## SrGe2O5 (space group Cmce)
DFT (r2SCAN) results
percent expansion of the a axis for 1% volume expansion: 0.20
Δb/b (%) per 1% ΔV/V: 0.26
percent c-axis strain at 1% volumetric strain: 0.54

## NASICON-type SrTi4(PO4)6
DFT (r2SCAN) results
percent expansion of the a axis for 1% volume expansion: 0.48
percent c-axis strain at 1% volumetric strain: 0.05

## alpha-P3N5 (space group C2/c)
DFT (r2SCAN) results
percent expansion of the a axis for 1% volume expansion: 0.28
Δb/b (%) per 1% ΔV/V: 0.37
percent c-axis strain at 1% volumetric strain: 0.25

## YScO3 (space group P63cm)
DFT (r2SCAN) results
percent expansion of the a axis for 1% volume expansion: 0.34
percent c-axis strain at 1% volumetric strain: 0.32

## Ca2IrO4 (space group Cmmm)
DFT (r2SCAN) results
remark: In frozen waves, with the same functional and other k-points, the mode nearest to the one at 581i cm⁻¹ lies at 410i, so that frequency is doubtful
percent expansion of the a axis for 1% volume expansion: 0.47
Δb/b (%) per 1% ΔV/V: 0.32
percent c-axis strain at 1% volumetric strain: 0.21